Simulation summary

Nb3VSe8 (R-3m) by r²SCAN+rVV10 => V–Se nearest-neighbor distance 2.55 Å, Nb–Se nearest-neighbor distance 2.59 Å
Hf4Zr2In3C3 (C2/c) by r²SCAN => Hf–C nearest-neighbor distance 2.26 Å, Zr–C nearest-neighbor distance 2.30 Å, Hf–In nearest-neighbor distance 3.15 Å
CsLaCu2P2 (P-3m1) by r²SCAN => Cu–P nearest-neighbor distance 2.37 Å, La–P nearest-neighbor distance 3.06 Å, Cs–Cu nearest-neighbor distance 3.65 Å
Cu12Au3Ga (P4/mmm) by r²SCAN => distance between nearest copper atoms 2.56 Å, Cu–Ga nearest-neighbor distance 2.56 Å, Cu–Au nearest-neighbor distance 2.63 Å
Ba3WP4 (Pbca) by r²SCAN+rVV10 => W–P nearest-neighbor distance 2.26 Å, Ba–P nearest-neighbor distance 3.06 Å
Dy5Ga3 (I4/mcm) by r²SCAN => distance between nearest gallium atoms 2.60 Å, Dy–Ga nearest-neighbor distance 3.02 Å
Er5O4(SeO3)2Cl3 (C2/m) by r²SCAN => Se–O nearest-neighbor distance 1.65 Å, Er–O nearest-neighbor distance 2.15 Å, Er–Cl nearest-neighbor distance 2.78 Å
BaPtBi (P-6m2) by r²SCAN+rVV10 => Pt–Bi nearest-neighbor distance 2.72 Å, Ba–Pt nearest-neighbor distance 3.63 Å